crystal & symmetry & functional & result \\
\hline
Ag2ZnSnS4 & I-4 & DFT-r2SCAN & unit-cell volume (Z = 2) 367.7 Å³ \\
MgPb2I6 & C2/m & rVV10 & unit-cell volume 731.6 Å³; number of formula units Z 2 \\
cubic MgTiRhGa & F-43m & DFT-r2SCAN & unit-cell volume 238.6 Å³; number of atoms in the cell 16; volume per atom 14.91 Å³ \\
Mg4Mn3S6Se & R3m & DFT-PBEsol & unit-cell volume (hexagonal axes, Z = 3) 942.6 Å³ \\